Calculated properties

## Ge4S3Te in R-3m
PET-OMAD-S (machine-learned potential) results
volume of the conventional unit cell (hexagonal axes): 494.8 Å³
number of formula units Z: 3
volume per atom: 20.62 Å³

## Rb2PtTe2 in Immm, no. 71
r²SCAN+rVV10 results
volume of the conventional unit cell (10 atoms): 343.3 Å³

## LaPtGe2 in Cmcm
r²SCAN results
volume of the conventional unit cell (16 atoms): 339.0 Å³
volume per atom: 21.19 Å³

## TaFe3C in P4/mmm, no. 123
r²SCAN results
volume of the conventional unit cell: 59.80 Å³
number of formula units Z: 1

## SnMg7S6Se2 in P3m1, no. 156
GGA-PBEsol results
volume of the conventional unit cell (16 atoms): 391.9 Å³
volume per atom: 24.49 Å³

## Sn2Mg2S3Se in Pmm2, no. 25
HISS+SOC results
volume of the conventional unit cell: 229.3 Å³
number of formula units Z: 1
volume per atom: 28.66 Å³

## Zn2SnO4 in P4122
HSE06 results
volume of the conventional unit cell: 325.4 Å³
number of formula units Z: 4

## In4PAs3 in R3m
GGA-PBEsol results
volume of the conventional unit cell (hexagonal axes): 660.7 Å³
number of formula units Z: 3

## Cs3K3TeS2Se3 in R3
GGA-PBEsol results
volume of the conventional unit cell (hexagonal axes, 36 atoms): 1385 Å³

## Hf2SiGeO8 in Cm, no. 8
GGA-PBE results
volume of the conventional unit cell: 635.2 Å³
number of formula units Z: 2

## BeHF in Cmce, no. 64
r²SCAN+rVV10 results
volume of the conventional unit cell: 246.5 Å³
number of formula units Z: 8
volume per atom: 10.27 Å³

## V2MnPd9 in P4/mmm, no. 123
HSE06 results
volume of the conventional unit cell (Z = 1): 179.8 Å³